{"compound": "Nb3Rh", "space_group": "Pm-3n", "method": "DFT-r2SCAN", "cell volume V [Å³]": 136.4, "number of atoms in the cell": 8}